First-principles data

Formula; Symmetry; Functional; S_vib at 50 K [J/(mol K)]; S_vib at 100 K [J/(mol K)]; S_vib at 200 K [J/(mol K)]; S_vib at 298 K [J/(mol K)]; S_vib at 600 K [J/(mol K)]; S_vib at 1000 K [J/(mol K)]; measured
NH4Co(HCO2)Cl2; C2/c; r²SCAN+U+rVV10; 20; 65; 148; 209; 338; 452; -
GaSrSbO5; C2/c; r²SCAN; 11.2; 40.8; 104.0; 158.4; 276.8; 373.6; -
rubidium copper titanium sulfide Rb2Cu2TiS4; P4_2/mcm; r²SCAN; 43.2; 117.0; 231.3; 310.5; 459.9; 573.3; -
LiAsF6·H2O; Imma; r²SCAN; 23; 64; 145; 213; 364; 487; -
CoBa3Sb2O9; P-3m1; r²SCAN+U; 24; 96; 240; 356; 590; 774; -
PbSbF7; P-1; r²SCAN+rVV10; 33.3; 85.5; 177.3; 246.6; 387.9; 498.6; -
strontium copper chromium sulfide SrCuCrS3; P2_1/m; r²SCAN; 15.6; 54.0; 126.6; 178.8; 278.4; 354.0; -
lithium magnesium aluminum fluoride LiMgAlF6; P321; r²SCAN; 4.5; 27.9; 94.5; 156.6; 292.5; 402.3; -
beta-YAl3; R-3m; r²SCAN; 4.8; 25.2; 70.8; 105.2; 171.2; 221.6; -
Sn2Zn2SbP3; C2; r²SCAN+rVV10; 33.6; 91.2; 188.8; 258.4; 391.2; 491.2; -
calcium aluminum oxide CaAl2O4; P2_1/m; r²SCAN; 1.4; 11.2; 49.0; 89.6; 188.3; 272.3; CaAl2O4 (P21/c): standard entropy 27.25 cal/(mol K) (298 K)
copper gallium fluoride CuGaF6; R-3; r²SCAN; 7.2; 36.0; 105.6; 164.8; 288.8; 387.2; -
Sr-Ag compound SrAg5; P6/mmm; r²SCAN; 51.0; 124.8; 218.4; 276.6; 379.8; 456.0; -
Hf-Ru-Ir-Ga compound HfRuIrGa; F-43m; r²SCAN; 9.2; 40.8; 95.2; 132.0; 200.0; 250.4; -
zircon-type TbAsO4; -; r²SCAN; 7.2; 30.6; 78.6; 118.8; 205.8; 277.8; -
Na2MgPb; P63/mmc; r²SCAN; 26.4; 68.0; 126.8; 164.4; 232.8; 283.6; -
strontium calcium fluoride SrCa2F6; I4/mmm; r²SCAN; 9.9; 49.5; 144.9; 219.6; 366.3; 478.8; -
gold fluoride AuF3; R-3c; r²SCAN; 15.2; 44.0; 91.6; 125.6; 191.2; 241.2; AuF3 (P6122): standard entropy 114.3 J/(mol K) (298 K)
manganese tantalum oxide Mn4Ta2O9; P-3c1; r²SCAN+U; 21; 80; 207; 315; 544; 728; -
barium samarium palladium oxide BaSm2PdO5; P4/mbm; r²SCAN; 19.8; 70.2; 162.0; 232.2; 374.4; 486.0; -
scandium tungsten oxide ScWO4; Cmmm; r²SCAN+U; 5.4; 23.4; 67.8; 107.4; 196.2; 268.8; -
CoSb2O4; P4_2/m; r²SCAN+U; 18.9; 53.2; 117.6; 168.7; 276.5; 361.9; -
Nb-Zn compound Nb6Zn7; R-3m; r²SCAN; 23; 116; 287; 406; 624; 788; -
sodium aluminum arsenide Na3AlAs2; Ibam; r²SCAN; 25.2; 75.6; 156.0; 210.6; 312.0; 387.6; -